First-principles data

- Zn2OSe in P3m1, at 1 GPa: N12 wavenumber of the lowest-lying optical phonon at the Brillouin zone centre (negative if imaginary) 65.90 cm-1
- MoO3 in P63/m, Sb on Mo's site: r²SCAN with HSE06 band edges free-to-bound emission linewidth at 300 K (hole capture in charge state -1) 0.74 eV
- Cu3Si in Cmmm, #65: r2SCAN plasma energy ħω_p 7.9 eV, Fermi-surface rms of the electron group velocity 1.01 ×10⁶ m/s, logarithmic average phonon frequency ω_log 17 meV, ħω̄_2 23 meV, electron-phonon coupling constant λ times mean square phonon energy 180 meV², phonon energy ħω where cumulative λ(ω) reaches λ/2 19 meV
- SrAu4In6 in I-42m, #121: r2SCAN principal component of the electric field gradient at the strontium site 6.95 ×10²¹ V/m², strontium electric field gradient (EFG) asymmetry parameter 0.00, absolute value of the nuclear quadrupole coupling constant of strontium 51.3 MHz, frequency of the uppermost Sr NQR line 8.55 MHz
- ZrFe4Ag in F-43m, #216: r2SCAN DOS at the Fermi level 0.30 per eV per atom
- SrCo2(PO4)2 in P-1: r²SCAN+U and HSE06 ε∞ 2.70, ionic part of the relative permittivity 3.95, refraction index 1.64, birefringence Δn 0.040, normal-incidence reflectance below the band gap 0.059, electronic polarizability 15.3 Å³ per formula unit
- P-3m1 Ge2Sb2Te5(0001) on F-43m GaP(110): r²SCAN+rVV10 with HSE06 band edges valence band step from the substrate to the film 0.497 eV, conduction band step from the substrate to the film -1.38 eV
- Sr2Ga7Si in P-4m2, #115: r2SCAN bare plasma frequency ωpl 5.18 eV, rms electron group velocity at EF 9.67 ×10⁵ m/s, resistivity–mean free path product (ρλ) 19.5 ×10⁻¹⁶ Ω m², smallest intraband plasma frequency 1.78 eV, plasma frequency along the direction where it is highest 6.21 eV, ρλ along the most favorable axis 13.9 ×10⁻¹⁶ Ω m²
- LuNiGa4 in Cmcm, #63: r2SCAN DOS at the Fermi level 0.27 per eV per atom
- SrCu2F6 in P-31m, on the lattice of SrNi2F6: r2SCAN (remark: doubtful: the result may have an error that comes from the set-up or the analysis) wavenumber of the lowest-lying optical phonon at the Brillouin zone centre (negative if imaginary) -1522 cm-1
- V5TaIr2 in P-4m2, #115: PBEsol wavenumber of the lowest-lying optical phonon at the Brillouin zone centre (negative if imaginary) 125.2 cm-1, basal-plane resistivity due to electron-phonon scattering at 300 K 26.86 micro-ohm cm, phonon-limited resistivity along the c axis at 300 K 27.76 micro-ohm cm, electron-phonon coupling constant λ 0.347, electron mean free path at 300 K 5.273 nm
- NaTlCa2Br6 in R3, #146: r²SCAN+rVV10 shifted to the HSE06 gap n(0) 1.82, ε∞ 3.32, n(589 nm) 1.87, Δn(λ → ∞) 0.025, double refraction for 589 nm light 0.028, Vd 27
- CaCo4O8 in C2/m, #12: r²SCAN + spin-orbit coupling MAE/V 0.029 MJ/m³, magnetic anisotropy energy (MAE) 0.011 meV per magnetic atom
- V3Mn4Ga in R-3m, #166: PBEsol+DMFT at 600 K with a fixed double counting, paramagnetic DMFT bandgap Eg in the PM phase 0.0 eV, effective mass enhancement from dynamical mean-field theory 1.90, γ_DMFT per f.u. 39.6 mJ/(mol K²), largest single-axis instantaneous local moment from dynamical mean-field theory 2.23 μB, max. long-lived local moment mz (DMFT, PM phase) 0.80 μB
- Pt5Al in Cmmm: r2SCAN wavenumber of the lowest-lying optical phonon at the Brillouin zone centre (negative if imaginary) 85.58 cm-1
- Sn5SiGe6 in P1, #1, tin-site bismuth (next to 3 Ge and 1 Sn), 1 of 10 replaced: HSE06 (remark: doubtful: it includes the strain energy of another functional's geometry) substitution energy E_sub 0.79 eV
- O-Ge glass (33.3 at.% Ge, balance O), fluorine interstitial: HSE06 (remark: this method missed its lab check; a learned potential made the glass) spread (1σ) across sites of the vertical defect level above Ev for charge 0 to -1 0.52 eV
- BaNb2Co2As4 in P-3m1, #164: r2SCAN net magnetization 0.00 μB per atom
- ZnAs2 in P43212, #96, zinc monovacancy: r²SCAN with HSE06 band edges (remark: further charges may be stable) charge-state transition level (0/1-) referenced to the VBM 0.22 eV, charge-state transition level (0/1-) under the CBM 1.51 eV, charge-state transition level (1-/2-) referenced to the VBM 0.49 eV, charge-state transition level (1-/2-) under the CBM 1.25 eV
- Mg6AuZn2 in P-3m1: r2SCAN principal component of the electric field gradient at the zinc site 0.38 ×10²¹ V/m², zinc electric field gradient (EFG) asymmetry parameter 0.00, absolute value of the nuclear quadrupole coupling constant of zinc 1.13 MHz, frequency of the uppermost Zn NQR line 0.339 MHz
- C8H4N2O2 in P21/c, #14: r²SCAN+rVV10 me* (DOS) 12 m0, electron effective density of states (Nc) at 300 K 1e+21 per cm³, energy difference between the first and second conduction bands 0.00 eV, mh* 2.1 m0, effective hole mass for density of states calculations 2.5 m0, effective valence band density of states (300 K) 9.6e+19 per cm³
- La4PdPtSi6 in C2: MACE-MPA-0 (machine-learned potential) cell volume per atom 21.8 Å^3/atom
- CuZn2MnSe4 in I-42m, #121, 300 K: r2SCAN third-order anharmonic force in classically sampled thermal configurations as a percent of the harmonic force 25, percent of heat-carrying phonon scattering due to four-phonon processes 19, percentage contribution of tunneling to thermal conductivity 1
- C40 WSi2, +0.5% axial strain in the [1-100] direction: r2SCAN wavenumber of the lowest-lying optical phonon at the Brillouin zone centre (negative if imaginary) 160.9 cm-1
- CrFePd2Pt4 in P4/mmm, #123: MACE-MPA-0 (machine-learned potential) cell volume per atom 15.0 Å^3/atom
- K7O2IBr2 in I4/mmm, #139: r²SCAN+rVV10 shifted to the HSE06 gap computed energy difference ΔE (absorption onset minus band gap) 0.22 eV, E_onset (direct absorption, α = 10/μm) 5.26 eV, direct absorption coefficient at 589 nm 0.00 per μm, limiting efficiency of a 0.5-micrometre-thick solar cell based on the direct absorption spectrum 13.4 %
- KNdW2O8 in C2/m, #12, 600 K: r2SCAN lattice heat conductivity 1.6 W/m-K, isotopically pure lattice thermal conductivity 1.6 W/m-K, lattice thermal conductivity at a grain size of 100 nm 1.4 W/m-K, lattice thermal diffusivity (D_lat) 0.58 mm²/s, volumetric specific heat at constant volume 2.72 MJ/(m³ K), anharmonic phonon linewidth as a percentage of phonon frequency (weighted by heat capacity) 5.0
- Sr2ScGaS5 in Cmc21, N on S's site, site 4a at 0 0.05 0.64: r²SCAN with HSE06 band edges number of unpaired electrons per defect of charge 0 1, number of unpaired electrons per defect of charge -1 0.00
- Cd4Zn7CoMo12O48 in P1, #1: r²SCAN+U (remark: the magnetic order is undecided) largest atomic magnetic moment 2.50 μB, saturation magnetic polarisation Js 0.01 T, min(E_non-FM) − EFM 0.0 meV per magnetic atom
- Tl2SnCl6 in Fm-3m, #225: r²SCAN+rVV10 ⟨q_Bader⟩(Tl) 0.80 e, ⟨q_Bader⟩(Sn) 2.13 e, ⟨q_Bader⟩(Cl) -0.62 e
- CuCrO2 in R-3m: r²SCAN+D3 (remark: in its own antiferromagnetic order) net magnetization 0.00 μB per atom
- cubic InSb (111)A/rhombohedral MgB9N (0001) interface: r²SCAN+rVV10 with HSE06 band edges valence band step from the substrate to the film 0.686 eV, conduction band step from the substrate to the film -1.58 eV